We ran DFT-r2SCAN on Ag in dilute solid solution in Ga₂O₆Ti₇ (C2/m, No. 12) (remark: it replaces Ga) and found that its solution energy at the solubility limit is 1.07 eV and its solute misfit volume is 3.3 Å³ per solute atom. We ran DFT-r2SCAN on LaIrGe3 (I4mm) and found that its density of states at the Fermi level is 0.28 per eV per atom. We ran DFT-PBEsol on BNi₄Y (P6/mmm, No. 191) and found that its magnetic moment is 0.0 Bohr magnetons per atom. When Mg₂O₈Ti₃ (P6₃mc, No. 186) is calculated with DFT-r2SCAN, the mass density is 3.76 g/cm³, the energy relative to competing phases is 48 meV atom⁻¹ and the cohesive energy of the solid is 6.31 eV atom⁻¹. When Al7P4As3 (R3) is calculated with DFT-PBEsol, the static k value is 11. When Al₂Cl₈Sn (C2/c, No. 15) is calculated with r2SCAN+rVV10 shifted to the HSE06 gap, the lowest photon energy with direct absorption coefficient α_dir ≥ 1 μm⁻¹ is 5.04 eV, the calculated absorption onset energy minus bandgap is 0.05 eV, the lowest photon energy with direct absorption coefficient α_dir ≥ 10 μm⁻¹ is 5.14 eV, the direct absorption coefficient at 589 nm is 0.00 per μm and the ideal solar cell efficiency for a 0.5 μm thick absorber with direct absorption only is 0.0 %. When Fe₅GaZn₂ (I4/mmm, No. 139) is calculated with DFT-r2SCAN, the on-site magnetic moment m_Zn is -0.08 μ_B and the on-site magnetic moment m_Ga is -0.13 μ_B. When Ni₄RhW (C2/m, No. 12) is calculated with DFT-r2SCAN, the density of states at the Fermi level is 0.94 per eV per atom. When CoMn₂Sn (F4̄3m, No. 216) is calculated with optB88-vdW, the near-Fermi-level density of states (DOS, window half-width ≈ 0.2 eV) is 1.404 states/eV per atom and the ⟨vF⟩ is 2.045 10⁵ m/s. When BrF₂KSn (P2₁/m, No. 11) is calculated with r2SCAN+rVV10, the ΔHf is -2.3 eV atom⁻¹. We ran r2SCAN+U+rVV10 on Br₄TiZr (Cm, No. 8) and found that its calculated monolayer band gap is 0.85 eV and its calculated smallest direct gap of the isolated layer is 0.86 eV. We ran DFT-HSE06 on Li4NpO5 (I4/m) and found that its calculated lowest direct bandgap is 4.14 eV and its calculated band gap in the presence of spin-orbit coupling is 3.68 eV.